YSc3Rh2 (Pmc21) was studied in r²SCAN, where its energy above the convex hull equals 25 meV per atom, its atomisation energy per atom equals 5.22 eV atom⁻¹, its DOS at the Fermi level equals 0.93 per eV per atom, its Sommerfeld parameter γ from the bare DOS at E$_F$ equals 13.14 mJ/(mol K²) and its ρ equals 5.66 g cm⁻³.

Within r²SCAN+rVV10, harmonic, BiMgNi$_2$O$_6$ (bismuth magnesium nickel oxide) (R3) is found to have an edge wavenumber ratio ν$_{high}$/ν$_{low}$ for the first gap in the r2SCAN lattice vibration spectrum (1 in the absence of a gap) of 1.16, a zero-point energy (ZPE) calculated with r2SCAN of 65.0 meV per atom and a vibrational contribution to the entropy at 298 K using the r²SCAN functional of 180 J/(mol K).

Within PBEsol+DMFT, MnB$_4$ (manganese tetraboride) (Pnnm) is found to have a linear specific heat coefficient γ of 8.850 mJ/(mol K²).

Within r²SCAN, intermetallic Mg$_2$Ni$_2$Sn (C2/c) is found to have an energy above the convex hull of 59 meV per atom, an atomisation energy per atom of 3.38 eV atom⁻¹, a DOS at the Fermi level of 0.49 per eV per atom, a Sommerfeld parameter γ from the bare DOS at E$_F$ of 5.75 mJ/(mol K²), a ρ of 5.69 g cm⁻³ and a DFT+SOC formation energy of -0.178 eV atom⁻¹.